| Formula | Symmetry | System | experiment | Method | Remark | Result |
|---|---|---|---|---|---|---|
| Cd$_{5}$SSe$_{2}$Te$_{2}$ | Cm, monoclinic | (010) facet, 4.4-Å-thick slab | - | DFT-PBEsol | - | calculated min. direct gap 1.966 eV |
| LiTiF$_{5}$ | C2/c, monoclinic | point defect V$_\text{Li}$ | - | r2SCAN with HSE06 band edges | further charges may be stable | FWHM at room temperature of the luminescence from electron capture by a centre of charge 0 1.05 eV |
| CaGaGe | P6$_{3}$/mmc, hexagonal | (0001) facet | - | DFT-r2SCAN | - | surface energy 0.90 J/m2 |
| La$_{6}$Rh$_{2}$Sn | C2/m, monoclinic | - | - | DFT-r2SCAN | - | calculated band gap in the presence of spin-orbit coupling 0.00 eV |
| monoclinic germanium phosphide | - | - | - | r2SCAN and r2SCAN+rVV10 | - | total (electronic + ionic) dielectric constant 12.2 |
| Ti$_{2}$VZnC | P4/mmm, tetragonal | - | - | DFT-r2SCAN | - | number of electrons in occupied 2p states per C atom 3.5; C 2p-band center vs. E$_{F}$ (occupied states) -3.89 eV |
| PrOBr | P4/nmm | Zr on Pr's site, in the growth that favours it most | - | r2SCAN+rVV10 with HSE06 band edges | - | ΔH$_{f}$ (E$_{F}$ = E$_{VBM}$ + E$_{g}$/2) -0.27 eV |
| K2ThF6 | Immm, #71 | - | K2ThF6 (phase not stated): refractive index = 1.488 (at 589 nm, middle principal value) | r2SCAN shifted to the HSE06 gap | - | refractive index n$_{a}$ at 589 nm 1.45; index of refraction along b at a wavelength of 589 nm 1.46; n (E ∥ c, λ = 589 nm) 1.47 |
| BaBi$_{2}$Al$_{2}$O$_{7}$ | R32, rhombohedral | - | - | SCAN+rVV10 | doubtful: it includes the strain energy of another functional's geometry | E$_{form}$ -2.45 eV/atom |
| tungsten digermanide (WGe$_{2}$) | I4/mmm, tetragonal | +0.75% [100] uniaxial strain | - | BEEF-vdW | without LO-TO splitting | highest Γ-point phonon frequency 260 cm⁻¹ |
| Y2TiNi3Ge4 | P-4m2 | - | - | DFT-r2SCAN | - | number of electrons in occupied 4d states per Y atom 2.1; Y 4d-band center vs. E$_{F}$ (occupied states) -2.79 eV; number of electrons in occupied 3d states per Ti atom 2.9; Ti 3d-band center vs. E$_{F}$ (occupied states) -1.68 eV; number of electrons in occupied 3d states per Ni atom 8.9; Ni 3d-band center vs. E$_{F}$ (occupied states) -2.13 eV |
| A15 Mo$_{3}$Ge | - | - | - | r2SCAN+rVV10 | - | DOS near E$_{F}$ (about ±0.4 eV) 0.473 states/eV per atom |
| TaW$_{4}$Mo$_{4}$ | I4/mmm, tetragonal | - | - | DFT-r2SCAN | - | unit-cell edge length a 9.522 Å; c lattice constant 3.172 Å; density 15.01 g/cm³; mean nearest-neighbour distance 2.727 Å |
| Ag$_{2}$Al$_{2}$Te$_{3}$S | C2, monoclinic | - | - | Boltzmann equation in r2SCAN | - | off-diagonal share of κ$_{lat}$ at room temperature with the r2SCAN meta-GGA 7.07 %; ratio of κ$_{L}$ in the most conductive direction to that in the least conductive at room temperature (Boltzmann transport, r²SCAN) 1.32; lowest directional κ$_{L}$ at room temperature (r2SCAN, phonon BTE) 0.94 W/(m·K); mean phonon Γ/ω (r2SCAN, 300 K) 3.2 %; average lattice thermal conductivity at room temperature from the Boltzmann transport equation with r2SCAN 1.12 W/(m·K) |
| germanium dioxide (GeO$_{2}$) | P3$_{1}$21, trigonal | Sn diffusing interstitially, α-quartz, charge state +2 | - | DFT-HSE06 | - | migration energy (E$_{m}$) parallel to [0 0 1] 0.19 eV |
| InSn(BF$_{4}$)F$_{2}$ | C2, monoclinic | - | - | r2SCAN+rVV10 | has imaginary modes; without LO-TO splitting | highest Γ-point phonon frequency 1087 cm⁻¹ |
| VMnCo$_{4}$Ge$_{2}$ | R$\bar{3}$m, rhombohedral | - | - | DFT-r2SCAN | - | density 8.66 g/cm³; signed distance to the hull of all other phases (positive above) 5 meV/atom; cohesion energy 4.59 eV/atom; total DOS at the Fermi energy 0.42 per eV per atom |
| Rb$_{3}$Ce$_{3}$PaTe$_{8}$ | R$\bar{3}$m, rhombohedral | - | - | r2SCAN+rVV10 shifted to the HSE06 gap | - | calculated onset energy in excess of the band gap E$_{g}$ 0.06 eV; direct-transition absorption onset at α = 10 × 10⁴ cm⁻¹ 3.71 eV; linear absorption coefficient (direct transitions, 589 nm) 0.00 per μm; ideal solar cell efficiency η (thickness L = 0.5 μm, direct absorption) 11.7 % |
| Ba$_{6}$Sc$_{2}$Al$_{4}$O$_{15}$ | P2/c, monoclinic | point defect V$_\text{Ba}$, at (x, y, z) = (0.03, 0.25, 0.59), Wyckoff 4g | - | r2SCAN with HSE06 band edges | further charges may be stable | FWHM at room temperature of the luminescence from electron capture by a centre of charge -1 0.75 eV |
| Y$_{2}$CdGe$_{2}$ | P4/mbm, tetragonal | - | - | DFT-r2SCAN | - | shear modulus 52.3 GPa; modulus of elasticity in tension 129 GPa; transverse contraction ratio 0.23; density 6.47 g/cm³; bulk modulus under hydrostatic loading 80.2 GPa; A^U 0.67 |
| MgRh3B | P63/mmc | - | - | DFT-r2SCAN | - | unscreened free-electron (Drude) plasma energy 4.36 eV; smallest eigenvalue of the unscreened plasma frequency tensor 4.08 eV; lowest plasmon energy 15.25 eV; localized surface plasmon resonance quality factor −ε$_{1}$/ε$_{2}$ at 633 nm 0.07; solar absorptance of an opaque sample 36 %; daylight transmittance of a 10 nm film 18 % |
| SrLaGaS4 | P2_1/m, #11 | - | - | r2SCAN+rVV10 | elastically unstable | density 4.14 g/cm³ |
| CdI2-type silicon disulfide | - | +3% biaxial (0001) strain at constant perpendicular cell length | - | r2SCAN+D3(BJ) | - | calculated VBM–CBM gap 1.46 eV |
| Ag5SbS4 | Cmc21 | (110) surface, ending in half a plane of Ag over half a plane of S, half a plane of S, half a plane of Ag and Ag | - | DFT-r2SCAN | - | outward displacement of the outermost Ag atoms relative to the slab centre -0.73 Å |